Computed values

Ba1 Co1 Ga1 Mg2 [P4/mmm]
functional: DFT-r2SCAN
worst-axis resistivity scaling figure of merit ρ0 × λ: 56.8 ×10⁻¹⁶ Ω m²

Ge1 Tb1 Ti1 [P4/nmm]
functional: DFT-r2SCAN
worst-axis resistivity scaling figure of merit ρ0 × λ: 58.8 ×10⁻¹⁶ Ω m²
charge-current spin polarization Pj: -15 %

Bi2 Pd5 [Cccm]
functional: DFT-r2SCAN
worst-axis resistivity scaling figure of merit ρ0 × λ: 23.6 ×10⁻¹⁶ Ω m²

Cu1 Ga1 Hf1 [P6₃/mmc]
functional: DFT-r2SCAN
worst-axis resistivity scaling figure of merit ρ0 × λ: 11.6 ×10⁻¹⁶ Ω m²

Zr4NiSn [P4/mcc]
functional: DFT-r2SCAN
worst-axis resistivity scaling figure of merit ρ0 × λ: 24.9 ×10⁻¹⁶ Ω m²
charge-current spin polarization Pj: 8 %

Fe1 Mn1 Ti1 V1 [P4mm]
functional: DFT-r2SCAN
worst-axis resistivity scaling figure of merit ρ0 × λ: 11.1 ×10⁻¹⁶ Ω m²
charge-current spin polarization Pj: 24 %

Ni4 Sc3 Sn4 [Immm]
functional: DFT-r2SCAN
worst-axis resistivity scaling figure of merit ρ0 × λ: 57.0 ×10⁻¹⁶ Ω m²

In2 S1 [P31m]
functional: r²SCAN+rVV10
worst-axis resistivity scaling figure of merit ρ0 × λ: 148 ×10⁻¹⁶ Ω m²

Ba2 Ge4 Sr3 [P2₁/c]
functional: DFT-r2SCAN
worst-axis resistivity scaling figure of merit ρ0 × λ: 128 ×10⁻¹⁶ Ω m²
charge-current spin polarization Pj: 1 %

Hf4SnC2Sb [P-6m2]
functional: DFT-r2SCAN
worst-axis resistivity scaling figure of merit ρ0 × λ: 35.3 ×10⁻¹⁶ Ω m²

Ca2 Cu5 Ni12 [R-3m]
functional: DFT-r2SCAN
worst-axis resistivity scaling figure of merit ρ0 × λ: 16.5 ×10⁻¹⁶ Ω m²
charge-current spin polarization Pj: 66 %

Ag1 Sr4 [I4/m]
functional: DFT-r2SCAN
worst-axis resistivity scaling figure of merit ρ0 × λ: 28.3 ×10⁻¹⁶ Ω m²

Al3 Cu2 Ni1 Sc1 Ti2 [Amm2]
functional: DFT-r2SCAN
worst-axis resistivity scaling figure of merit ρ0 × λ: 26.8 ×10⁻¹⁶ Ω m²

Ba₅CmO₆ [C2/m]
functional: DFT-r2SCAN
worst-axis resistivity scaling figure of merit ρ0 × λ: 54.6 ×10⁻¹⁶ Ω m²

Au1 S2 Te1 Y4 [P2/m]
functional: DFT-r2SCAN
worst-axis resistivity scaling figure of merit ρ0 × λ: 36.2 ×10⁻¹⁶ Ω m²

Ag3 Ba2 Zn2 [C2/m]
functional: DFT-r2SCAN
worst-axis resistivity scaling figure of merit ρ0 × λ: 23.8 ×10⁻¹⁶ Ω m²